Computed values

K3O(OH) (#161), start: HSE06 by derived from G₀W₀@HSE06 → G0W0 correction to the HSE06 band gap 1.31 eV
CaNH (#62), start: HSE06 by derived from G₀W₀@HSE06 → G0W0 correction to the HSE06 band gap 1.19 eV
barium bismuth fluoride (BaBiF6) (#5) by derived from G₀W₀@HSE06 → G0W0 correction to the HSE06 band gap 1.83 eV
K4As2O7Br2 (#5) by derived from G₀W₀@HSE06 → G0W0 correction to the HSE06 band gap 1.70 eV